First-principles data

TaMnPt₆ in P4/mmm, #123
functional: HSE06 hybrid DFT
net spin moment: 0.67 μB/atom

SrMgGa₃ in I4̄m2, #119, (001) surface, terminated by a half layer of Sr, with Ga beneath
functional: r2SCAN meta-GGA
mean of the two principal surface stresses (tension positive): 1.2 N/m

Ba₇BiTe₅ in Cmcm, #63
functional: r2SCAN+rVV10
atomic volume: 44.8 Å³/atom

Sr₂AgGeSi₂ in Fmmm, #69
functional: r2SCAN meta-GGA
remark: metallic, and in good metals electrons carry most of the heat
B/G: 1.33
longitudinal sound velocity: 5.05 km/s
sound velocity vT (shear mode): 3.09 km/s
average acoustic velocity: 3.41 km/s
ΘD: 351 K
minimal lattice thermal conductivity (k_min): 0.74 W/mK

a-Si₂₅Te₄₀Se₃₅ (at.%)
functional: r2SCAN+rVV10
remark: a learned potential made the glass
average Born effective charge of Se: -1.30 e
average Born effective charge of Si: 2.19 e
average Born effective charge of Te: -0.24 e

cubic Pt(111)/hexagonal WS₂(0001)
functional: r2SCAN+rVV10 with HSE06 band edges
remark: this method failed a lab check: a barrier's change between two metals on one substrate
ΦBn: 0.945 eV
ΦBp: 0.559 eV

Th2AsI2 in P-3m1
functional: r2SCAN+rVV10
CIE L*: 60
CIELAB a* (+ red, − green): -1
CIELAB yellow-blue coordinate b*: 25
CIE 1976 a,b chroma: 25

Gd3AlO in Pm-3m
functional: r2SCAN meta-GGA
phonon free energy at 50 K: 32 meV/atom
phonon free energy at 100 K: 27 meV/atom
phonon free energy at 200 K: 5 meV/atom
phonon free energy at 298 K: -26 meV/atom
phonon free energy at 600 K: -166 meV/atom
phonon free energy at 1000 K: -411 meV/atom